First-principles data

Compound; Symmetry; Method; Result
AgZr6O; P-1; DFT (r2SCAN); "unit cell volume 159.8 Å³; number of formula units Z 1; volume per atom 19.97 Å³"
Na2AgAl3O6; C2/m; r2SCAN+D4; "unit cell volume 234.2 Å³; number of atoms in the cell 24"